## CuAl3 (space group P6_3/mmc)
PET-OMAD-S (machine-learned potential) results
unit cell volume: 124.2 Å³
number of atoms in the cell: 8
volume per atom: 15.52 Å³

## KBaScWO6 (space group P42/mmc)
r2SCAN meta-GGA results
cell volume: 266.2 Å³
number of formula units Z: 2